First-principles data

* RbIn(SO4)2 (C2/m, #12): r²SCAN nearest neighbours (S–O) 1.45 Å, nearest neighbours (In–O) 2.12 Å, nearest neighbours (Rb–O) 2.99 Å
* Ti6RhPd (Cmmm, #65): r²SCAN nearest neighbours (Ti–Rh) 2.68 Å, nearest neighbours (Ti–Ti) 2.73 Å, nearest neighbours (Ti–Pd) 2.77 Å
* K3TlCl6 (P21/c, #14): r²SCAN+rVV10 nearest neighbours (Tl–Cl) 2.59 Å, nearest neighbours (K–Cl) 3.02 Å
* BaLaTe2 (P63/mmc, #194): r²SCAN+rVV10 nearest neighbours (La–Te) 3.25 Å, nearest neighbours (Ba–Te) 3.46 Å